First-principles data

* BaZnIn3 in I4mm, #107: r²SCAN mean Bader basin volume (Ba) 28.7 Å³, mean Bader basin volume (Zn) 21.6 Å³, mean Bader basin volume (In) 28.9 Å³
* NaCu2NbS4 in Ama2, #40, n-type conduction: HSE06 with spin–orbit coupling highest power factor over relaxation time (300 K) 9.2 ×10¹⁰ W/(m K² s), highest power factor over relaxation time (600 K) 19 ×10¹⁰ W/(m K² s), highest power factor over relaxation time (900 K) 22 ×10¹⁰ W/(m K² s)
* Ti2MoN4 in Cmmm, #65: r²SCAN energy of formation -1.1 eV per atom
* R3m BaTiO3(11-20) on Pmmn CrSBr(001): r2SCAN+rVV10 with HSE06 band edges valence offset (film less substrate) -0.07 eV, conduction offset (film less substrate) 1.87 eV
* KIn5Te8 in C2/m, #12: r2SCAN+rVV10 nearest neighbours (In–Te) 2.74 Å, nearest neighbours (K–Te) 3.49 Å
* 2H-BaNiO3 in P63/mmc: r²SCAN mean electronic relative permittivity 5.557, long-wavelength refractive index (mean over directions) 2.357
* La7Ru2Sn2 in Imm2: r²SCAN states at the Fermi level 0.91 per eV per atom
* Pd4Ag3Bi in I4/mmm, #139: r²SCAN permittivity at 633 nm (ε1) -6.3, permittivity at 633 nm (ε2) 16
* C10H20I2N2O2Si2 in P21/c, #14: r2SCAN+rVV10 field gradient Vzz (N) -6.65 ×10²¹ V/m², field gradient's asymmetry (N) 0.22, quadrupole coupling size (N) 3.28 MHz, highest NQR line (N) 2.65 MHz, field gradient Vzz (Si) 11.6 ×10²¹ V/m², field gradient's asymmetry (Si) 0.18
* C15 GdIr2: PBE0 net moment 2.4 μB per atom [measured: saturation moment per atom = 2.28 μB (cubic Laves)]
* C27H41NO8S in P1: r2SCAN with spin–orbit coupling valence spin splitting 0.00 meV, conduction spin splitting 0.00 meV
* (11-20) GaAl2As3 surface in P3m1, #156, 4.0 Å thick film: PBEsol+D3(BJ) surface ionization energy 5.6 eV
* OsS2Br12 in C2/m, #12: r2SCAN+rVV10 energy of formation -0.4 eV per atom
* Sc2SnSe4 in C2/m, #12: r2SCAN+rVV10 shear modulus 26.1 GPa, Young's modulus 66.8 GPa, Poisson ratio 0.28, density 4.77 g/cm³, hydrostatic bulk modulus 50.0 GPa, universal anisotropy index 0.19
* (101) Sc5AsSe5 surface in C2/m, #12: r2SCAN+rVV10 work function 3.6 eV
* VW2MoCr in P21/m: r²SCAN calculated band gap 0.0 eV
* (111) CsCl-type IrAl surface, top layer a half-occupied layer of Ir, then Al: r²SCAN outer atoms move out from slab middle (Ir) -0.29 Å
* MgSc2Ga in P4/mmm, #123: HSE lowest optical phonon at the zone centre (negative if imaginary) 134.5 cm⁻¹
* AlAsO4 in I-4, #82, positive charge carriers (holes): r2SCAN with spin–orbit coupling (remark: The holes are so heavy that they may hop rather than move in bands, which the calculation assumes) Seebeck coefficient at 300 K (doping 1e+18 per cm³) 892 μV/K, Seebeck coefficient at 300 K (doping 1e+19 per cm³) 694 μV/K, Seebeck coefficient at 300 K (doping 1e+20 per cm³) 495 μV/K, Seebeck coefficient at 300 K (doping 1e+21 per cm³) 298 μV/K
* MnSeO3 in Pnma, #62: r2SCAN+U shear modulus 42.8 GPa, Young's modulus 111 GPa, Poisson ratio 0.29, density 4.87 g/cm³, hydrostatic bulk modulus 87.2 GPa, universal anisotropy index 0.31
* Hf4VCrN4 in Cm, #8: MACE-MPA-0 (machine-learned potential) shear modulus (Hill average) 112.1 GPa, Young's modulus (Hill average) 285.8 GPa, Poisson's ratio (Hill average) 0.275, longitudinal speed of sound in a polycrystal 5.596 km/s, transverse speed of sound in a polycrystal 3.117 km/s, elastic Debye temperature 444.5 K
* Rb4AsCl3 in P21, (001) surface: r2SCAN+rVV10 surface energy 0.2 J/m²
* (010) Ca2Ir5B4 surface in Fmmm, #69, top layer a half-occupied layer of Ca2Ir, then 2 B: r²SCAN work function 3.4 eV
* Ni3Sn4 in R-3m, #166: PBEsol with spin–orbit coupling plasma energy 6.1 eV, root mean square Fermi speed 0.83 ×10⁶ m/s, states of both spins at Fermi level 0.36 per eV per atom, electron phonon coupling lambda 0.23, transport electron phonon coupling 0.23, phonon energy below which half of the transport coupling lies 14 meV